First-principles data

Sn2TeMoS8 (P3m1, trigonal); r2SCAN+rVV10; cell volume: 261.2 Å³; number of formula units Z: 1
SrCo2P2 (I4/mmm, tetragonal); vdW-DF-C09; cell volume (10 atoms): 159.2 Å³; volume per atom: 15.92 Å³
Mo3TaSe8 (P-3m1); r2SCAN+rVV10; cell volume: 251.5 Å³; number of formula units Z: 1
KRb2CuO2 (I4/mmm, tetragonal); SevenNet-l3i5 (machine-learned potential); cell volume: 291.4 Å³; number of formula units Z: 2; volume per atom: 24.28 Å³